First-principles data

With r2SCAN+rVV10, we obtain for CsLiYI5 (C2/c) a mean Bader charge (Cs) of 0.83 e, a mean Bader charge (Li) of 0.90 e, a mean Bader charge (Y) of 1.99 e and a mean Bader charge (I) of -0.74 e. With r2SCAN+rVV10 with HSE06 band edges, we obtain for the ScNbO4 (110)/CuGaS2 (110) interface a valence offset (film less substrate) of -2.91 eV and a conduction offset (film less substrate) of 0.0461 eV. With DFT-LDA, we obtain for Ti4S5Te3 (P3m1) a density of states within about 0.4 eV of the Fermi level of 0.532 states/eV per atom. With evGW@r2SCAN, we obtain for ordered MgS0.25Se0.5Te0.25 (Aem2) an onset of strong absorption (10 per μm) of 5.400 eV, a reflectance at 589 nm of 12.31 %, a refractive index at 589 nm of 2.081, an extinction coefficient at 589 nm of 0.000, a refractive index at 193 nm of 3.127 and an extinction coefficient at 193 nm of 1.120. With DFT (r2SCAN), we obtain for Na2YScO4 (P2/m) a mean electron effective mass of 1.20 m_e. With DFT (r2SCAN), we obtain for DyAsTe (Pnma) an elastic constant (C11) of 127 GPa, an elastic constant (C12) of 54.2 GPa, an elastic constant (C13) of 37.8 GPa, an elastic constant (C22) of 131 GPa, an elastic constant (C23) of 37.3 GPa and an elastic constant (C33) of 121 GPa. With r2SCAN+rVV10, we obtain for CdZn3Se4 (P-43m) a density of 5.44 g/cm³, an energy above competing phases of 14 meV/atom and a cohesive energy of 2.94 eV/atom. Calculations on C14 Laves phase TmTc2 with DFT (r2SCAN) yield a states at the Fermi level per eV per atom of its element (Tm 5d) of 0.48 and a states at the Fermi level per eV per atom of its element (Tc 4d) of 1.28. With DFT (r2SCAN), we obtain for Tl3Mg2F7 (I4/mmm) a volume of 15.2 Å³/atom. Calculations on Y3MgRhIr2Zn2 (Amm2) with DFT (r2SCAN) yield an interband ε2 (0.5 eV) of 47, an interband ε2 (0.75 eV) of 40, an interband ε2 (1 eV) of 37, an interband ε2 (1.25 eV) of 40, an interband ε2 (1.5 eV) of 33 and an interband ε2 (2 eV) of 20. Calculations on YNiAl2 (Cmmm) with DFT (r2SCAN) yield an interband ε2 (0.5 eV) of 35, an interband ε2 (0.75 eV) of 27, an interband ε2 (1 eV) of 26, an interband ε2 (1.25 eV) of 20, an interband ε2 (1.5 eV) of 16 and an interband ε2 (2 eV) of 11. Calculations on Nb4MoS10 (R3m) with r2SCAN+rVV10 (remark: metallic, and in good metals electrons carry most of the heat) yield a bulk over shear modulus of 1.78, a longitudinal sound speed of 4.55 km/s, a transverse sound speed of 2.58 km/s, a mean sound speed of 2.87 km/s, a Debye temperature of 318 K and a minimum lattice thermal conductivity of 0.75 W/(m K). Calculations on an O vacancy defect (v_O) in Ba3In4O9 (R32) (Wyckoff 9d, x = 0.46, y = 0, z = 0) with r2SCAN with HSE06 band edges (remark: further charges may be stable; The perfect crystal gains by a distortion that a defect or a carrier set off in another calculation, so it is probably unstable at 0 K, and these numbers are for the undistorted form) yield a zero phonon line (hole capture at charge +1) of 2.65 eV, a relaxation energy (hole capture at charge +1) of 0.90 eV, a mean phonon energy (hole capture at charge +1) of 40 meV, a lower bound on the Huang Rhys factor (hole capture at charge +1) of 22.1, a classical barrier to nonradiative capture (hole capture at charge +1) of 0.86 eV and an emission peak if radiative (hole capture at charge +1) of 1.76 eV. Calculations on Li11Co2O8 (Pmm2) with r2SCAN+U shifted to the HSE06 gap yield a calculated onset above band gap of 0.04 eV, an onset of direct absorption at 10 per μm of 4.17 eV, a direct absorption at 589 nm of 0.00 per μm and an efficiency of an ideal solar cell 0.5 μm thick by direct absorption of 5.2 %. With r2SCAN+rVV10 with HSE06 band edges, we obtain for substitutional S on the N site (S_N) in C6H5Cu2N5 (P21/c) (Wyckoff 4e, x = 0.29, y = 0.06, z = 0.78, equilibrated with the competing phases the compound would decompose into) (remark: further charges may be stable) a formation energy with Fermi level at valence band top (charge 0) of 2.37 eV. Calculations on the (100) surface of NiV2O6 (P-1) with r2SCAN+U+rVV10 yield a surface energy of 0.96 J/m2.